CuPd₆Mg (P4/mmm) was studied in DFT (r2SCAN), where its unit cell volume equals 117.2 Å³ and its number of formula units Z equals 1.

Within DFT (PBEsol), Cd3ZnS2Te2 (R3m) is found to have a conventional cell volume (hexagonal axes, 24 atoms) of 664.4 Å³ and a volume per atom of 27.68 Å³.

Within DFT (PBEsol), YCrAsS (P4/nmm) is found to have a cell volume of 158.4 Å³ and a number of formula units Z of 2.

tin(II) tungstate (Cmmm) was studied in r2SCAN+U, where its unit cell volume (Z = 2) equals 143.2 Å³.

Cd₂Zn₂SSe₃ (P-42₁m) was studied in DFT (PBEsol), where its cell volume (16 atoms) equals 387.1 Å³.

YSc2InN4 (P-42m) was studied in PET-MAD-S 1.6 (machine-learned potential), where its cell volume (8 atoms) equals 125.9 Å³.

Within HSEsol, MnFeZn4 (P4/mmm) (remark: doubtful) is found to have a unit cell volume of 82.96 Å³ and a number of atoms in the cell of 6.

Within DFT (r2SCAN), Os₂ThGe₂ (P4/nmm) is found to have a unit-cell volume (Z = 2) of 184.5 Å³.

Within MS-PBEl, TlYSSe (P-6m2) is found to have a unit cell volume (Z = 2) of 225.8 Å³.

Rh5Cu (P-3m1) was studied in DFT (PBEsol), where its volume of the conventional unit cell equals 79.40 Å³ and its number of formula units Z equals 1.

spinel ZnGa2O4 (Fd-3m) was studied in DFT-LDA, where its volume of the unit cell equals 570.5 Å³ and its number of atoms in the cell equals 56.

Within DFT (r2SCAN), RuAs3O9 (P-1) is found to have a unit cell volume (26 atoms) of 412.1 Å³.